- Ca5(BO3)3F [Cm], S_F center, in the growth that favours it most: r2SCAN with HSE06 band edges formation energy with the Fermi level at midgap 1.45 eV
- Ge3SeS2 [P21/m], S on Ge's site, site 2e at 0.34 0.25 0.83, in the growth that favours it most: r2SCAN+rVV10 with HSE06 band edges (remark: further charges may be stable) formation energy with the Fermi level at midgap 1.23 eV
- BeSiAsP [Cc], Be_Si center, in the growth that favours it most: r2SCAN with HSE06 band edges (remark: further charges may be stable) formation energy with the Fermi level at midgap 0.76 eV
- pyrochlore Y2Ge2O7, Va_Y center, in the growth that favours it most: r2SCAN with HSE06 band edges formation energy with the Fermi level at midgap 1.98 eV
- SrY2O4 [Fd-3m], Va_Y center, in the growth that favours it most: r2SCAN with HSE06 band edges formation energy with the Fermi level at midgap 2.10 eV
- TlLuTe2 [R-3m], Te_i center, in the growth that favours it most: r2SCAN+rVV10 with HSE06 band edges formation energy with the Fermi level at midgap 1.83 eV
- SrGeO3 [P-1], F_O center, site 2i at 0.04 0.41 0.4, in the growth that favours it most: r2SCAN with HSE06 band edges formation energy with the Fermi level at midgap 0.37 eV
- Ag2BeSnS4 [I-4], Be_Sn center, in the growth that favours it most: r2SCAN with HSE06 band edges (remark: further charges may be stable) formation energy with the Fermi level at midgap 1.51 eV
- BaTiO3 [C222_1], Ta_Ti center, site 4a at 0.03 0 0, in the growth that favours it most: r2SCAN with HSE06 band edges (remark: further charges may be stable) formation energy with the Fermi level at midgap -1.33 eV
- Mg2TaN3 [C2/m], Li_Mg center, site 2d at 0 0.5 0.5, in the growth that favours it most: r2SCAN with HSE06 band edges formation energy with the Fermi level at midgap 0.78 eV
- clinopyroxene ZnSiO3, H_i center, in the growth that favours it most: r2SCAN with HSE06 band edges formation energy with the Fermi level at midgap 0.70 eV
- Ca3Si8P14 [P2_1/c], O_P center, site 4e at 0.41 0.1 0.29, in the growth that favours it most: r2SCAN with HSE06 band edges formation energy with the Fermi level at midgap 1.87 eV
- ZnBeSe2 [I-42d], Al_Be center, in the growth that favours it most: r2SCAN with HSE06 band edges formation energy with the Fermi level at midgap 0.28 eV
- BaLa2PtO5 [P4/mbm], K on Ba's site, in the growth that favours it most: r2SCAN with HSE06 band edges (remark: further charges may be stable) formation energy with the Fermi level at midgap -1.00 eV
- In2Ta3Cl9 [C2/m], H_i center, in the growth that favours it most: r2SCAN+rVV10 with HSE06 band edges formation energy with the Fermi level at midgap 1.33 eV
- Cd7ZnTe8 [F-43m], interstitial H, in the growth that favours it most: r2SCAN+rVV10 with HSE06 band edges formation energy with the Fermi level at midgap 1.84 eV
- MgZnSe2 [Pmn2_1], Mg_Zn center, in the growth that favours it most: r2SCAN+rVV10 with HSE06 band edges formation energy with the Fermi level at midgap -0.02 eV
- C10H8N6Se2Zn [Cmce], O on N's site, site 8f at 0 0.1 0.86, in equilibrium with the phases into which the crystal would decompose: r2SCAN+rVV10 with HSE06 band edges formation energy with the Fermi level at midgap 1.33 eV
- InSbS [C2/m], Cl_S center, in the growth that favours it most: r2SCAN+rVV10 with HSE06 band edges (remark: further charges may be stable) formation energy with the Fermi level at midgap 0.79 eV
- Cu3VTe3S [R3m], Mo_V center, in the growth that favours it most: r2SCAN with HSE06 band edges (remark: further charges may be stable) formation energy with the Fermi level at midgap 0.71 eV
- BaZnPF [P4/nmm], Va_Ba center, in the growth that favours it most: r2SCAN with HSE06 band edges formation energy with the Fermi level at midgap 2.31 eV
- Ga2GeSe [I-42d], Se_i center, in the growth that favours it most: r2SCAN with HSE06 band edges formation energy with the Fermi level at midgap 3.04 eV
- SrTiSiO5 [C2/c], Va_Ti center, in the growth that favours it most: r2SCAN with HSE06 band edges (remark: further charges may be stable) formation energy with the Fermi level at midgap 5.61 eV
- InGa2As3 [Cc], Mg_In center, in the growth that favours it most: r2SCAN+rVV10 with HSE06 band edges formation energy with the Fermi level at midgap 0.37 eV